Within r2SCAN meta-GGA, orthorhombic Be₄BaO₅ (No. 31) is found to have a magnetic moment per formula unit of 0.00 μB.